intermetallic K2Pt4GaAl (space group I-4)
functional: DFT (r2SCAN)
net moment per formula unit: 0.00 μB

aluminum boride (Al3B4) (space group R-3m)
functional: DFT (LDA)
net moment per formula unit: 0.00 μB

Ti7Mo(CO3)16 (space group P-1)
functional: DFT (r2SCAN)
remark: the magnetic order is undecided
net moment per formula unit: 2.00 μB

natrochalcite NaCu2H3S2O10
functional: r2SCAN+U
net moment per formula unit: 0.00 μB

intermetallic EuPtIn (space group Pnma)
functional: DFT (r2SCAN)
net moment per formula unit: 7.0 μB

actinium tantalum oxide (AcTaO4) (space group I4_1/a)
functional: DFT (r2SCAN)
net moment per formula unit: 0.00 μB

LiSiF5 (space group C2/c)
functional: r2SCAN+rVV10
net moment per formula unit: 0.00 μB

magnesium vanadium fluoride (MgVF5) (space group C2/c)
functional: SCAN
remark: other calculations of this phase find no net moment
net moment per formula unit: 2.00 μB

bismuth iron indium telluride (BiFeInTe4) (space group P3m1)
functional: r2SCAN+rVV10
net moment per formula unit: 0.00 μB

calcium manganese hafnium oxide (CaMnHfO4) (space group Pmc2_1)
functional: r2SCAN+U
net moment per formula unit: 0.00 μB

intermetallic CoPd2Fe (space group P2/m)
functional: optB88-vdW
remark: another spin order may be lower
net moment per formula unit: 5.30 μB

B1 In3 O6 (space group Pnma)
functional: hybrid DFT (HSE06)
net moment per formula unit: 0.00 μB

Cs5I4Br (space group Imm2)
functional: r2SCAN+rVV10
net moment per formula unit: 0.00 μB

cobalt chromium chloride (CoCrCl6) (space group R-3)
functional: SOGGA11
remark: another spin order may be lower
net moment per formula unit: 1.00 μB

thallium nickel chloride (Tl2NiCl5) (space group I4mm)
functional: HISS
remark: another spin order may be lower
net moment per formula unit: 1.00 μB

LuMg2Ni (space group Cmcm)
functional: DFT (r2SCAN)
net moment per formula unit: 0.00 μB

F1 Nb1 O3 Sr1 (space group Cmc2_1)
functional: DFT (PBEsol)
net moment per formula unit: 0.00 μB

magnesium copper vanadium oxide (Mg2CuV2O8) (space group P2_1/c)
functional: PBE+U
net moment per formula unit: 1.00 μB

Ba3Nb2O8 (space group C2/m)
functional: DFT (r2SCAN)
net moment per formula unit: 0.00 μB

potassium lithium magnesium silicide (KLiMgSi) (space group F-43m)
functional: DFT (r2SCAN)
net moment per formula unit: 0.00 μB

Br1 I5 Mn1 Rb2 (space group I4mm)
functional: PBEsol+U
remark: another spin order may be lower
net moment per formula unit: 3.17 μB

Ge1 N12 Si10 (space group I-43m)
functional: DFT (r2SCAN)
net moment per formula unit: 0.00 μB

Be1 Ge1 N2 (space group Pna2_1)
functional: DFT (r2SCAN)
net moment per formula unit: 0.00 μB

Hf3Mn2GaN (space group Fd-3m)
functional: DFT (PBEsol)
remark: the magnetic order is undecided
net moment per formula unit: 2.49 μB

BaPb2TeO6 (space group C2/m)
functional: r2SCANh
net moment per formula unit: 0.00 μB

calcium rhodium niobium oxide (Ca2RhNbO6) (space group P2_1/m)
functional: DFT (r2SCAN)
net moment per formula unit: 0.00 μB

Ag4 Au4 Hg3 O16 Zn1 (space group P-4)
functional: r2SCAN+rVV10
net moment per formula unit: 0.00 μB

intermetallic CoCu2 (space group I4/mmm)
functional: LDA (VWN)
remark: another spin order may be lower
net moment per formula unit: 1.51 μB

magnesium titanium vanadium oxide (MgTi3V5O16) (space group P1)
functional: r2SCAN+U
net moment per formula unit: 5.0 μB

cesium molybdenum arsenide (Cs2MoAs2) (space group R-3)
functional: DFT (r2SCAN)
net moment per formula unit: 0.00 μB

antiperovskite Co3AlC
functional: DFT (r2SCAN)
net moment per formula unit: 2.87 μB

intermetallic Hf2TiMnAl3 (space group P6mm)
functional: r2SCAN+SOC
remark: doubtful; another spin order may be lower
net moment per formula unit: 2.17 μB